Calculated properties

Crystal	Space group	Method	Remark	Result
CuZnAl	Pnma	r2SCAN	-	energy above hull (E_hull) 87 meV atom⁻¹; energy of cohesion 3.07 eV/atom; density of states at the Fermi level 0.28 per eV per atom; γ_band 1.98 mJ/(mol K²); mass density 5.78 g/cm3
BaRh	R-3m	r2SCAN+rVV10	-	energy above hull (E_hull) 11 meV atom⁻¹; energy of cohesion 4.20 eV/atom; density of states at the Fermi level 1.09 per eV per atom; γ_band 5.12 mJ/(mol K²); mass density 5.66 g/cm3
HfNb2Si	Cmcm	r2SCAN	-	energy above hull (E_hull) 76 meV atom⁻¹; energy of cohesion 6.47 eV/atom; density of states at the Fermi level 0.77 per eV per atom; γ_band 7.28 mJ/(mol K²); mass density 9.01 g/cm3; formation energy E_f calculated with spin–orbit coupling (SOC) -0.503 eV/atom
Y₂AgGa₃	P6₃/mmc	r2SCAN	-	energy above hull (E_hull) 13 meV atom⁻¹; energy of cohesion 3.93 eV/atom; density of states at the Fermi level 0.42 per eV per atom; γ_band 5.94 mJ/(mol K²); mass density 6.60 g/cm3
Sc3NiGe3	C2/m	r2SCAN	-	energy above hull (E_hull) 4 meV atom⁻¹; energy of cohesion 4.92 eV/atom; density of states at the Fermi level 0.44 per eV per atom; γ_band 7.21 mJ/(mol K²); mass density 5.56 g/cm3
Pt3In2 with Pd on 2 of 12 Pt sites and Zn on 2 of 8 In sites	-	r2SCAN	-	relative volume of formation -1.28 %; formation energy -0.536 eV/atom; E_hull (compound itself excluded from the hull) 0.048 eV/atom
Y2MgSe4	Fd-3m	r2SCAN+rVV10	-	vibrational entropy at 50 K 30.8 J/(mol K); vibrational entropy at 100 K 92.4 J/(mol K); vibrational entropy at 200 K 189.0 J/(mol K); vibrational entropy at 298 K 253.4 J/(mol K); vibrational entropy at 600 K 372.4 J/(mol K); vibrational entropy at 1000 K 460.6 J/(mol K)
IrCuN₄	Cmmm	PBEsol+DMFT	doubtful: the run may have ended in a false, metastable or unconverged electronic or spin state	coefficient of the T-linear term in the electronic heat capacity 9.780 mJ/(mol K²)